A Tl substitutional on Pb (Tl_Pb) in monoclinic PbTi₃O₇ [P2₁/m] was studied in r2SCAN with HSE06 band edges, where its charge-state transition level (+/−) referenced to the VBM equals 1.32 eV and its charge-state transition level (+/−) under the CBM equals 1.99 eV.
Within r2SCAN with HSE06 band edges, an O monovacancy (V_O) in orthorhombic Y₃O₄Br [Cmcm] (4c (0, 0.57, 0.25)) is found to have a charge-state transition level (2+/+) referenced to the VBM of 2.90 eV, a charge-state transition level (2+/+) under the CBM of 2.88 eV, a charge-state transition level (+/0) referenced to the VBM of 4.27 eV, a charge-state transition level (+/0) under the CBM of 1.51 eV, a charge-state transition level (0/−) referenced to the VBM of 5.71 eV and a charge-state transition level (0/−) under the CBM of 0.06 eV.
A F substitutional on S (F_S) in orthorhombic SrCuScSe₂S [Cmcm] was studied in r2SCAN with HSE06 band edges (remark: further charges may be stable), where its charge-state transition level (+/−) referenced to the VBM equals 1.56 eV and its charge-state transition level (+/−) under the CBM equals 0.06 eV.
A Mg substitutional on Y (Mg_Y) in orthorhombic barium yttrium oxide [Pnma] (4c (0.07, 0.25, 0.39)) was studied in HSE06, where its charge-state transition level (+/−) referenced to the VBM equals 1.05 eV and its charge-state transition level (+/−) under the CBM equals 3.80 eV.
Within r2SCAN with HSE06 band edges, a N substitutional on O (N_O) in pectolite (NaCa₂Si₃O₈(OH)) (2i Wyckoff site with reduced coordinates (0.23, 0.59, 0.6)) is found to have a charge-state transition level (+/0) referenced to the VBM of 0.34 eV, a charge-state transition level (+/0) under the CBM of 6.42 eV, a charge-state transition level (0/−) referenced to the VBM of 2.84 eV and a charge-state transition level (0/−) under the CBM of 3.92 eV.
Within r2SCAN with HSE06 band edges, a Te substitutional on Sb (Te_Sb) in hexagonal CaCuSb [P6₃/mmc] is found to have a charge-state transition level (+/0) referenced to the VBM of 0.28 eV and a charge-state transition level (+/0) under the CBM of 0.01 eV.
Within HSE06, a N substitutional on O (N_O) in α-strontium metasilicate (8f (0.11, 0.31, 0.75)) (remark: further charges may be stable) is found to have a charge-state transition level (0/−) referenced to the VBM of 2.34 eV and a charge-state transition level (0/−) under the CBM of 4.08 eV.
Within DD-RSH-CAM, a Cl monovacancy (V_Cl) in monoclinic Hg₂PBrCl [C2/m] is found to have a charge-state transition level (+/−) referenced to the VBM of 2.11 eV and a charge-state transition level (+/−) under the CBM of 0.41 eV.